First-principles data

Formula & Symmetry & Method & Remark & Ratio of bulk to shear moduli (K/G) & Longitudinal speed of sound [km/s] & Speed of sound (transverse waves) [km/s] & Mean sound speed [km/s] & Debye temp. [K] & Minimum phonon thermal conductivity [W/m-K] \\
\hline
TiCoIrIn & F-43m & DFT-r2SCAN & metallic, and in good metals electrons carry most of the heat & 2.54 & 5.01 & 2.54 & 2.85 & 344 & 0.92 \\
tetragonal YScSi & #139 & DFT-r2SCAN & metallic, and in good metals electrons carry most of the heat & 1.39 & 6.23 & 3.78 & 4.17 & 438 & 0.95 \\
rhombohedral Cr$_{3}$C$_{2}$ & #167 & DFT-r2SCAN & metallic, and in good metals electrons carry most of the heat & 1.65 & 7.60 & 4.40 & 4.89 & 680 & 2.0 \\
SrCaAgSi3 & Fmmm & DFT-r2SCAN & metallic, and in good metals electrons carry most of the heat & 1.39 & 5.73 & 3.47 & 3.84 & 403 & 0.88 \\
KSnAs & P63mc & r²SCAN+rVV10 & - & 1.56 & 3.71 & 2.18 & 2.41 & 229 & 0.45 \\
monoclinic SrP$_{2}$TeO$_{8}$ & #14 & DFT-r2SCAN & - & 1.52 & 5.42 & 3.21 & 3.56 & 447 & 1.2 \\
orthorhombic Y$_{3}$Rh$_{2}$Ga$_{9}$ & #71 & DFT-r2SCAN & metallic, and in good metals electrons carry most of the heat & 1.61 & 5.16 & 3.01 & 3.34 & 382 & 0.92 \\
rhombohedral CaLa$_{4}$Y$_{2}$ & #166 & DFT-r2SCAN & metallic, and in good metals electrons carry most of the heat & 1.42 & 3.17 & 1.91 & 2.12 & 188 & 0.35 \\
rhombohedral BaNb$_{2}$O$_{3}$(PO$_{4}$)$_{2}$ & #166 & DFT-r2SCAN & - & 1.63 & 6.29 & 3.65 & 4.05 & 492 & 1.3 \\
tetragonal Cr$_{8}$Ru & #139 & DFT-r2SCAN & metallic, and in good metals electrons carry most of the heat & 1.10 & 6.22 & 3.99 & 4.38 & 555 & 1.4 \\
cubic Ta$_{3}$Pt & #223 & DFT-r2SCAN & metallic, and in good metals electrons carry most of the heat & 2.20 & 4.65 & 2.47 & 2.76 & 319 & 0.80 \\
monoclinic Cu$_{2}$VO$_{3}$(AsO$_{4}$) & #8 & DFT-r2SCAN & - & 1.97 & 4.72 & 2.60 & 2.89 & 370 & 1.0 \\
monoclinic Ca$_{2}$TiTaN$_{4}$ & #10 & DFT-r2SCAN & metallic, and in good metals electrons carry most of the heat & 1.32 & 7.94 & 4.87 & 5.38 & 703 & 1.9 \\
C6H15BrN2O4 & P21 & r²SCAN+rVV10 & - & 3.06 & 3.59 & 1.71 & 1.93 & 273 & 0.88 \\
orthorhombic BaVF$_{5}$ & #19 & r²SCAN+U & - & 1.75 & 3.89 & 2.22 & 2.46 & 302 & 0.78 \\
cubic CaPt$_{4}$In & #216 & DFT-r2SCAN & metallic, and in good metals electrons carry most of the heat & 3.05 & 4.00 & 1.91 & 2.15 & 243 & 0.63 \\
cubic MgPo & #216 & r²SCAN+rVV10 & - & 3.01 & 3.01 & 1.44 & 1.62 & 146 & 0.30 \\
trigonal C$_{6}$H$_{6}$IN & #145 & r²SCAN+rVV10 & - & 2.27 & 2.80 & 1.47 & 1.65 & 218 & 0.63 \\
orthorhombic CsGaCl$_{4}$ & #62 & r²SCAN+rVV10 & - & 3.22 & 2.49 & 1.17 & 1.32 & 124 & 0.27 \\
tetragonal ScHf$_{2}$Al$_{9}$ & #123 & DFT-r2SCAN & metallic, and in good metals electrons carry most of the heat & 1.41 & 6.26 & 3.78 & 4.18 & 485 & 1.2 \\
Mg2Pd3Cu3 & Pmmm & DFT-r2SCAN & metallic, and in good metals electrons carry most of the heat & 2.41 & 4.94 & 2.55 & 2.86 & 353 & 0.96 \\
orthorhombic BaCoSi$_{2}$ & #59 & DFT-r2SCAN & metallic, and in good metals electrons carry most of the heat & 2.32 & 4.83 & 2.53 & 2.83 & 309 & 0.74 \\
Sr8PtIn2 & C2/m & DFT-r2SCAN & metallic, and in good metals electrons carry most of the heat & 1.96 & 2.85 & 1.57 & 1.75 & 154 & 0.29 \\
NbV5Mo4 & P4/mmm & DFT-r2SCAN & metallic, and in good metals electrons carry most of the heat & 4.93 & 5.79 & 2.31 & 2.62 & 320 & 0.97 \\